Calculated properties

Au$_{2}$BaGeSeS$_{3}$ (space group P1, No. 1)
functional: r2SCAN+rVV10
shear modulus G: 11.7 GPa
E-modulus: 31.6 GPa
Poisson's ratio: 0.35
mass per unit volume: 6.37 g/cm³
bulk modulus B: 34.4 GPa
elastic anisotropy (universal index): 1.9